Calculated properties

Bi4SeS5 (C2/m), (001) surface | r2SCAN | adsorption energy of whole H2 in r2SCAN: -0.06 eV